Simulation summary

Formula  Space group  System  Method  Result
La4RhSi  C2/c, monoclinic  -  r2SCAN  bare Drude plasma energy 2.24 eV; minimum unscreened plasma energy over polarizations 1.92 eV; lowest plasmon energy ħω_pl 11.24 eV; −Re(ε)/Im(ε) at a wavelength of 633 nm 0.03; solar energy absorption of an opaque layer 42 %; daylight transmission at 10 nm thickness 23 %
Ta4NbGe3  I4/mcm, tetragonal  -  r2SCAN  average formation energy E_f for a vacancy set 1.45 eV
Ba3Y2Ag2O5Te2  Cmc21, orthorhombic  -  r2SCAN  mean atomic volume 21.4 A^3/atom
EuAgIn  Imm2, orthorhombic  -  r2SCAN  V_zz(Ag) 10.3 ×10²¹ V/m²; Ag-site field-gradient asymmetry parameter 0.28; V_zz(In) 2.37 ×10²¹ V/m²; In-site field-gradient asymmetry parameter 0.13; absolute value of the nuclear quadrupole coupling constant of indium 44.2 MHz; highest In NQR frequency 7.36 MHz
PbGe5  Imm2, orthorhombic  -  rSCAN  heat of formation 0.12 eV/atom
Sr2CaAl2P4  C2/m, monoclinic  -  r2SCAN  Sr root mean square displacement (1D RMSD) at 298 K 0.104 angstrom; Ca root mean square displacement (1D RMSD) at 298 K 0.093 angstrom; Al root mean square displacement (1D RMSD) at 298 K 0.089 angstrom; P root mean square displacement (1D RMSD) at 298 K 0.089 angstrom
Sc2Au4ZnSn  R-3m, rhombohedral  -  r2SCAN  bare Drude plasma energy 4.82 eV; minimum unscreened plasma energy over polarizations 4.74 eV; lowest plasmon energy ħω_pl 12.36 eV; −Re(ε)/Im(ε) at a wavelength of 633 nm 0.64; solar energy absorption of an opaque layer 35 %; daylight transmission at 10 nm thickness 30 %
Ti4MnGa3  Pmm2, orthorhombic  -  r2SCAN  titanium 3d density of states at the Fermi energy per eV per titanium atom 0.97; manganese 3d density of states at the Fermi energy per eV per manganese atom 0.59; gallium 4s density of states at the Fermi energy per eV per gallium atom 0.013; gallium 4p density of states at the Fermi energy per eV per gallium atom 0.17
ordered Sr0.5Ca0.5P  P-62m, hexagonal  temperature: 300, grain: 20, mass of: Sr, mass: 40.1  Boltzmann equation in r2SCAN, with Sr's mass set to 40.1  directionally averaged κ_L at room temperature from the r2SCAN phonon BTE with one element's mass altered 7.73 W/m·K; r2SCAN Boltzmann-transport lattice thermal conductivity κ_l along the best-conducting direction at room temperature after mass substitution on one element 8.23 W/m·K; minimum over directions of the lattice thermal conductivity κ_l at room temperature from r2SCAN Boltzmann transport with mass substitution on one element 7.47 W/m·K; r2SCAN-BTE phonon thermal conductivity anisotropy factor (highest/lowest direction) at room temperature after changing the atomic mass of one element 1.10; κ_lat (avg., isotopically pure, 300 K, r2SCAN-BTE, mass of one element modified) 7.82 W/m·K; mean relative phonon linewidth at room temperature (BTE, r2SCAN, one element's mass changed) 1.20 %
K2IrF6  P-3m1  neutral He interstitial, 27-atom cell  r2SCAN  largest local magnetic moment (spin contribution) 0.604 μ_B
Tl3NpSe4  C2/c, monoclinic  -  r2SCAN+rVV10  magnetic polarization J 0.15 T
Sc2HfC2  R-3m, rhombohedral  -  r2SCAN  scandium 3d density of states at the Fermi energy per eV per scandium atom 0.61; hafnium 5d density of states at the Fermi energy per eV per hafnium atom 0.31; carbon 2p density of states at the Fermi energy per eV per carbon atom 0.069